First-principles data

crystalline Nb on amorphous ZrO2 with 4.5 O/nm² between them; DFT (r2SCAN) (remark: a learned potential made the glass; this method failed its lab check); effective work function: 3.729 eV
a-ZrO₂–crystalline Mo₃Pt interface, with 4.5 O/nm² at the interface; DFT (r2SCAN) (remark: a learned potential made the glass; this method failed its lab check); effective work function: 4.545 eV
a-ZrO₂–Mo₃Ga interface; DFT (r2SCAN) (remark: a learned potential made the glass; this method failed a lab check: effective work function on HfO₂); effective work function: 4.04 eV
crystalline W3AlN4 on amorphous HfSiO4 with 4.5 O/nm² between them; DFT (r2SCAN) (remark: a learned potential made the glass; this method failed its lab check); effective work function: 4.585 eV
a-HfSiO₄–Mg₃Fe interface; DFT (r2SCAN) (remark: a learned potential made the glass; this method failed a lab check: effective work function on HfO₂); effective work function: 3.618 eV
a-HfSiO₄–crystalline NbTiC₂ interface, with 4.5 O/nm² at the interface; DFT (r2SCAN) (remark: a learned potential made the glass; this method failed its lab check); effective work function: 4.025 eV
a-ZrO₂–Al₃Fe interface; DFT (r2SCAN) (remark: a learned potential made the glass; this method failed a lab check: effective work function on HfO₂); effective work function: 3.597 eV
Ta3Ru on amorphous HfO2; DFT (r2SCAN) (remark: a learned potential made the glass; this method failed a lab check: effective work function on HfO₂); effective work function: 3.826 eV
a-SiO₂–Rh₃Sn interface; DFT (r2SCAN) (remark: a learned potential made the glass); effective work function: 4.483 eV; work function of the parted electrode: 4.521 eV; unrelaxed work of separation: 0.227 J/m²
a-SiO₂–MoNb interface; DFT (r2SCAN) (remark: a learned potential made the glass); effective work function: 3.928 eV; work function of the parted electrode: 3.897 eV
a-Al₂O₃–crystalline Ta₃WC₄ interface, with 4.5 O/nm² at the interface; DFT (r2SCAN) (remark: a learned potential made the glass; this method failed its lab check); effective work function: 5.871 eV
a-HfSiO₄–crystalline MoNi interface; DFT (r2SCAN) (remark: a learned potential made the glass; this method failed its lab check); effective work function: 4.582 eV
BePt on amorphous HfSiO4; DFT (r2SCAN) (remark: a learned potential made the glass; this method failed a lab check: effective work function on HfO₂); effective work function: 4.488 eV
largely disordered Al3Nb on amorphous ZrO2 with 7 O/nm² between them; DFT (r2SCAN) (remark: a learned potential made the glass; this method failed its lab check); effective work function: 3.556 eV
a-Al₂O₃–largely disordered CdZr interface, with 7 O/nm² at the interface; DFT (r2SCAN) (remark: a learned potential made the glass; this method failed its lab check); effective work function: 3.831 eV
a-Al₂O₃–largely disordered AlIr interface, with 7 O/nm² at the interface; DFT (r2SCAN) (remark: a learned potential made the glass; this method failed its lab check); effective work function: 5.035 eV
a-Al₂O₃–Au₃Ta interface; DFT (r2SCAN) (remark: a learned potential made the glass; this method failed a lab check: effective work function on HfO₂); effective work function: 4.521 eV
Ir3Si on amorphous ZrO2; DFT (r2SCAN) (remark: a learned potential made the glass; this method failed a lab check: effective work function on HfO₂); effective work function: 4.635 eV
a-HfO₂–MoOs interface; DFT (r2SCAN) (remark: a learned potential made the glass; this method failed a lab check: effective work function on HfO₂); effective work function: 4.027 eV
a-HfSiO₄–largely disordered Zr₃Cr interface, with 7 O/nm² at the interface; DFT (r2SCAN) (remark: a learned potential made the glass; this method failed its lab check); effective work function: 3.982 eV
a-Al₂O₃–HfPb interface; DFT (r2SCAN) (remark: a learned potential made the glass; this method failed a lab check: effective work function on HfO₂); effective work function: 4.11 eV
a-ZrO₂–crystalline Zr₃HfN₄ interface, with 7 O/nm² at the interface; DFT (r2SCAN) (remark: a learned potential made the glass; this method failed its lab check); effective work function: 4.158 eV
a-Al₂O₃–Bi₃Nb interface; DFT (r2SCAN) (remark: a learned potential made the glass; this method failed a lab check: effective work function on HfO₂); effective work function: 4.21 eV
a-ZrO₂–crystalline ScTaN₂ interface; DFT (r2SCAN) (remark: a learned potential made the glass; this method failed its lab check); effective work function: 3.493 eV